Calculated properties

[r2SCAN] ZnAgAu2Zr2Mg2 in #115: unit cell volume = 147.3 Å³, number of atoms in the cell = 8
[r2SCAN] zinc hexafluorozirconate in #163: unit cell volume = 218.2 Å³, number of formula units Z = 2, volume per atom = 13.64 Å³
[optPBE-vdW] MgI2 in R-3m: unit cell volume (hexagonal axes, 9 atoms) = 322.8 Å³
[r2SCAN] β′-ZnAg in Pm-3m: unit cell volume (2 atoms) = 31.10 Å³, volume per atom = 15.55 Å³
[PBEsol] CoIrZrMg in #129: conventional cell volume (Z = 2) = 123.6 Å³
[r2SCAN+rVV10] Cs3Ge2Br9 in #156: cell volume = 467.7 Å³, number of atoms in the cell = 14
[r2SCAN+rVV10] InLuF6 in #148: cell volume V (hexagonal axes) = 358.1 Å³, number of formula units Z = 3, volume per atom = 14.92 Å³
[r2SCAN] Ni2HfSi3 in #139: conventional cell volume = 329.3 Å³, number of atoms in the cell = 24
[r2SCAN+rVV10] TaKS3 in #9: conventional cell volume = 513.4 Å³, number of formula units Z = 4
[SevenNet-l3i5 (machine-learned potential)] Cd3InAlO6 in R3m: cell volume (hexagonal axes) = 483.0 Å³, number of atoms in the cell = 33
[HSE06] CuAgCdSiS2Te2 in C2: volume of the conventional unit cell = 402.9 Å³, number of formula units Z = 2
[r2SCAN] AuMn2H in #119: unit cell volume (Z = 2) = 101.0 Å³
[r2SCAN+rVV10] Pb2K2Te3 in #15: volume of the conventional unit cell (28 atoms) = 1085 Å³, volume per atom = 38.74 Å³
[r2SCAN] thallium(I) borohydride in #186: unit cell volume = 156.5 Å³, number of atoms in the cell = 12
[WC] GeSi5 in #156: volume of the conventional unit cell = 123.2 Å³, number of atoms in the cell = 6
[MACE-MPA-0 (machine-learned potential)] NiIrYP2 in #119: volume of the conventional unit cell = 151.4 Å³, number of formula units Z = 2, volume per atom = 15.14 Å³
[SevenNet-l3i5 (machine-learned potential)] GaAl2Fe9 in #164: volume of the unit cell (12 atoms) = 145.9 Å³
[MS1] LaInAl2N4 in I-4: unit cell volume (16 atoms) = 222.5 Å³, volume per atom = 13.91 Å³
[PBEsol] CdAg2Mg in #225: unit cell volume = 284.9 Å³, number of formula units Z = 4, volume per atom = 17.81 Å³
[r2SCAN] face-centered cubic rhodium: cell volume V = 55.78 Å³, number of atoms in the cell = 4
[r2SCAN] Au3Zn in Imma: unit-cell volume (Z = 4) = 266.7 Å³
[r2SCAN] Fe15W in #221: cell volume V (Z = 1) = 189.0 Å³
[LDA] fcc lithium: volume of the unit cell = 76.36 Å³, number of atoms in the cell = 4
[r2SCAN] Sr4AuCu3 in Pmm2: conventional cell volume = 228.8 Å³, number of formula units Z = 1